Computed values

Formula, Space group, System, Method, Remark, Result
SnSr2Se2S2, P21/m, -, r²SCAN+rVV10, -, linear pressure coefficient of Eg -10.5 meV/GPa; calculated slope of Eg versus the natural logarithm of volume 0.37 eV; calculated rate of change of the minimum vertical gap with the natural logarithm of volume 0.37 eV; bulk modulus under hydrostatic loading 35.3 GPa
Ga4IrRh3Sr2, P-4m2, -, r²SCAN, -, optical absorption per unit volume of a small spherical particle in water between 400 and 700 nm 21 μm²/μm³; optical absorption per unit volume of a small spherical particle in water between 700 and 1350 nm 4.9 μm²/μm³
MgSb2Se4, C2/m, -, r²SCAN and r²SCAN+rVV10, -, ε_inf 8.60; ε0 − ε∞ 12.0; n 2.93; birefringence 0.662; electronic zero-frequency reflectivity R(0) 0.242; electronic polarizability αe 34.0 Å³ per formula unit
Ca4GeI4, C2/m, -, r²SCAN+rVV10, -, average atomic basin volume of calcium from Bader analysis 15.3 Å³; average atomic basin volume of germanium from Bader analysis 47.0 Å³; average atomic basin volume of iodine from Bader analysis 50.7 Å³
C10H8N6Se2Zn, Cmce, self-trapped hole polaron, r²SCAN+rVV10, -, self-trapping energy EST 0.58 eV; height of the level above the top of the valence band 1.52 eV; strain energy of the distorted lattice 0.94 eV
Cs2TeOF4, Cmcm, -, r²SCAN, -, bulk modulus 21 GPa
AlZnPSe, R3m, V_Zn, r²SCAN with HSE06 band edges, further charges may be stable, (−1/−2) defect level above the top of the valence band 1.50 eV; (−1/−2) defect level below the bottom of the conduction band 1.41 eV
ZrHfN, P3m1, -, r²SCAN, -, N(EF) 0.82 per eV per atom
Mg2In2Se5, P-3m1, Zn on In's site, r²SCAN+rVV10 with HSE06 band edges, -, (0/−1) defect level above the top of the valence band 0.50 eV; (0/−1) defect level below the bottom of the conduction band 0.95 eV
ZnIr2Hf, Fm-3m, -, PET-OMat-S (machine-learned potential), -, atomic volume 15.7 Å³/atom
ordered CdTe0.2S0.8, R3m, -, r²SCAN+SOC, "The undoped crystal's own electrons and holes change the coefficient by 10 μV/K or more up to 10¹⁹ per cm³ at 300 K, up to 10¹⁹ at 600 K and up to 10²⁰ at 900 K, and the second set's often at heavier doping and lower temperature too. Those values, of which some even have their sign reversed, hang on the gap, and on giving electrons and holes the same relaxation time. r2SCAN can close a real gap. HSE06 gives these bands a gap of 0.31 eV", Seebeck coefficient S of the undoped material at 300 K -24 μV/K; Seebeck coefficient S of the undoped material at 600 K -46 μV/K; Seebeck coefficient S of the undoped material at 900 K -59 μV/K
MgRb2BrCl3, Immm, -, r²SCAN+rVV10, -, energy above the convex hull 40 meV per atom; atomisation energy per atom 3.45 eV/atom; density 3.02 g/cm3
TaYC2, R-3m, -, PET-OMat-S (machine-learned potential), -, lowest zone-centre optic mode frequency (negative when imaginary) 121.1 1/cm
Zn5AgNi2Mg2, P4/mbm, -, r²SCAN, -, λ_dip (reflectance) 520 nm; reflectivity at the dip wavelength 58 %
Ta2HfSiC4, P3m1, -, LDA, doubtful: it includes the strain energy of another functional's geometry, enthalpy of formation 0.00 eV/atom
TiSc2Mg, P4/mmm, -, MACE-MPA-0 (machine-learned potential), doubtful: it relaxed to a cell whose proportions differ from the given one's by over 8%, G_VRH 33.44 GPa; isotropic Young's modulus in the Voigt–Reuss–Hill (VRH) scheme 83.87 GPa; elastic stiffness coefficient c11 134.6 GPa; elastic stiffness coefficient c12 2.47 GPa; elastic stiffness coefficient c13 44.23 GPa; elastic stiffness coefficient c33 67.35 GPa